Computed values

r2SCAN0 run on AlInSe₂ in P1̄, triclinic finished: unit cell volume = 225.7 Å³, number of formula units Z = 2, volume per atom = 28.21 Å³
DFT (r2SCAN) run on RhNi₂Ge₃ in Cmmm, orthorhombic finished: cell volume = 353.0 Å³, number of formula units Z = 4
vdW-DF-cx run on Zn₂TlKP₂ in P3̄m1, trigonal finished: unit cell volume (Z = 1) = 142.4 Å³
DFT (r2SCAN) run on K6O in I4/mmm finished: unit cell volume = 759.8 Å³, number of formula units Z = 2
DFT (PBEsol) run on ThCr2Si2-type BaRh2As2 in I4/mmm finished: unit cell volume (Z = 2) = 206.7 Å³
DFT (PBEsol) run on Ni₂TiTaSr₂As₄ in C222, orthorhombic finished: volume of the unit cell = 395.9 Å³, number of atoms in the cell = 20, volume per atom = 19.79 Å³
PET-OMat-S (machine-learned potential) run on Ga₄In₃Sb₆As in Cm, monoclinic finished: unit cell volume = 886.7 Å³, number of atoms in the cell = 28, volume per atom = 31.67 Å³
DFT (r2SCAN) run on FeNi4Pd in C2/m finished: cell volume V = 138.6 Å³, number of atoms in the cell = 12